Computed values

| compound | space group | functional | net spin moment [μB/atom] |
|---|---|---|---|
| Fe$_{2}$OBr$_{4}$ | C2/m, #12 | r²SCAN+U | 0.00 |